Computed values

Crystal, Symmetry, System, Functional, Result
NbWSSe3, P3m1, -, rVV10, V/N 21.4 Å^3/atom
monoclinic Sr2GeF8, "C2/m, no. 12", n-type conduction, r²SCAN + spin-orbit coupling, "Seebeck coefficient (1e+18 cm⁻³ doping, 300 K) -445 uV/K; Seebeck coefficient (1e+19 cm⁻³ doping, 300 K) -251 uV/K; Seebeck coefficient (1e+20 cm⁻³ doping, 300 K) -91 uV/K; Seebeck coefficient (1e+21 cm⁻³ doping, 300 K) -22 uV/K"
orthorhombic EuH2 (001) surface, "Pnma, no. 62", 10.4 Å film, DFT-HSE06, magnetic moment per atom 2.33 Bohr magnetons per atom
"cubic BaF2(110) covered by cubic InAs(110), fit 3", -, -, r²SCAN+rVV10 with HSE06 band edges, valence band step from BaF2 to InAs 5.19 eV; conduction band step from BaF2 to InAs -3.36 eV
monoclinic Ba5Sb2, "C2/c, no. 15", -, r²SCAN+rVV10, electron effective mass for density of states calculations 2.1 m_e; NC (300 K) 7.8e+19 cm^-3; spacing of the two lowest conduction bands in the spin channel of the CBM 0.00 eV; energy offset to the CBM of the other spin channel 0.03 eV; effective mass (holes) 1.4 m_e; mdh* 1.9 m_e
orthorhombic Nb3RuIr2, "Cmmm, no. 65", -, DFT-r2SCAN, ρ × λ (worst axis) 6.97 ×10⁻¹⁶ Ω m²
trigonal NaInZrBr6, "P-31c, no. 163", -, r²SCAN + spin-orbit coupling, valence-band spin splitting 0.00 meV; spin-splitting parameter α of the valence band 0.00 eV Å; CB spin splitting 0.00 meV; linear spin-splitting coefficient of the conduction band 0.00 eV Å
monoclinic Ag2PbTiF8, "P2/m, no. 10", -, DFT-HSE06, calculated band gap Eg 3.52 eV
orthorhombic Nb2AsP, "Imm2, no. 44", -, DFT-r2SCAN, average net Bader charge per Nb atom 1.18 e; average net Bader charge per As atom -1.09 e; average net Bader charge per P atom -1.26 e
Ba3Sc2O5F2, I4/mmm, -, DFT-r2SCAN, average frequency weighted by the Ba partial VDOS 105 cm^-1; average frequency weighted by the Sc partial VDOS 304 cm^-1; average frequency weighted by the O partial VDOS 367 cm^-1; average frequency weighted by the F partial VDOS 178 cm^-1
orthorhombic Rb2WF8, "Imm2, no. 44", -, DFT-r2SCAN, 4p orbital population per Rb atom (occupied states) 6.0; occupied Rb 4p band center relative to the valence band maximum -6.91 eV; 5d orbital population per W atom (occupied states) 2.6; occupied W 5d band center relative to the valence band maximum -4.47 eV; 2p orbital population per F atom (occupied states) 5.5; occupied F 2p band center relative to the valence band maximum -2.05 eV
"bct In(110)/tetragonal SnO2(100), fit 4", -, -, r²SCAN+rVV10, shortest nearest-neighbor distance across the interface 2.16 angstrom; interface dipole -1.82 eV